Compound  Symmetry  Functional  Remark  Calculated E_gap [eV]  observed
Rb₂Tm₂ZrS₆  C2/m  HSE06  4f levels left out  2.77  -
CeCu₆O₈Br  Fm-3m  HSE06  -  0.00  -
HfOs2  P63/mmc  HSE06  -  0.00  band gap = 0 eV (C14, a metal, no gap)
Al5N4  I-4  r2SCAN  -  0.00  -